Simulation summary

When holes in CuP2 in P21/c is calculated with r2SCAN+SOC (remark: The undoped crystal's own electrons and holes change the coefficient by 10 μV/K or more up to 10¹⁸ per cm³ at 900 K, and the second set's often at heavier doping and lower temperature too. Those values hang on the gap, and on giving electrons and holes the same relaxation time. r2SCAN usually makes a gap too narrow. HSE06 gives these bands a gap of 1.52 eV), the highest power factor over relaxation time (300 K) is 27 ×10¹⁰ W/(m K² s), the highest power factor over relaxation time (600 K) is 64 ×10¹⁰ W/(m K² s) and the highest power factor over relaxation time (900 K) is 88 ×10¹⁰ W/(m K² s).

We ran r2SCAN+U on La2Mo2O7 in I41/a and found that its electron density of states mass is 1.2 m_e, its effective density of conduction states at 300 K is 3.2e+19 per cm³, its distance to the next conduction band of its spin is 0.46 eV, its distance to the conduction bottom of the other spin is 1.34 eV, its hole mass is 1.9 m_e and its hole density of states mass is 3.9 m_e.